[r²SCAN+rVV10] BaY2Se4 (No. 62), T = 300 K: median v_g of heat-carrying phonons along the κ_max direction = 1.4 km/s, τ_median of heat carriers along the axis of largest κ = 8.8 ps
[HSE06] Ce3Y2ThN6 (No. 12): largest unsigned sphere-projected magnetic moment among cerium sites = 0.89 μ_B
[r²SCAN+U] Cu3MnV4O14 (No. 1): B/G = 2.27, P-wave velocity V_P = 5.26 km/s, shear-wave speed c_s = 2.77 km/s, mean sound velocity v_m = 3.10 km/s, Θ_D = 387 K, κ_min = 1.1 W/mK
[r²SCAN+rVV10 with HSE06 band edges] P-3m1 Nd2O2S(01-11) on P-4m2 InGaSb2(100) [zincblende (110)] (remark: 4f levels left out): band offset VBM(film) − VBM(substrate) = -2.34 eV, band offset CBM(film) − CBM(substrate) = 1.44 eV
[r²SCAN] Y3Rh5Si2 (No. 127): unscreened free-electron (Drude) plasma energy = 3.96 eV, unscreened plasma energy (minimum over polarisation directions) = 1.87 eV, position of the lowest plasmon resonance = 17.06 eV, quasi-static Q_LSPR (−ε_1/ε_2) at 633 nm = 0.10, total solar absorptance of an opaque surface = 44 %, light transmittance τ_v of a 10 nm layer = 37 %
[r²SCAN] GaAl2Ge (R3m): Ga–Ge nearest-neighbor distance = 2.64 Å, Al–Ge nearest-neighbor distance = 2.65 Å, Ga–Al nearest-neighbor distance = 2.67 Å
[r²SCAN] CaPtSn3 (No. 107): heat of formation = -0.54 eV atom⁻¹
[r²SCAN] Pd4AuSb (No. 12): L* = 82, color coordinate a* = 1, colour coordinate b* = 6, chroma C* = 6